DFT results

K3LuCl6 (space group R-3)
functional: r2SCAN+rVV10
average atomic basin volume of potassium from Bader analysis: 21.8 Å^3
average atomic basin volume of lutetium from Bader analysis: 13.1 Å^3
average atomic basin volume of chlorine from Bader analysis: 36.1 Å^3

Ga6GeTe10 (space group C2)
functional: r2SCAN+rVV10
average atomic basin volume of gallium from Bader analysis: 17.1 Å^3
average atomic basin volume of germanium from Bader analysis: 22.6 Å^3
average atomic basin volume of tellurium from Bader analysis: 40.2 Å^3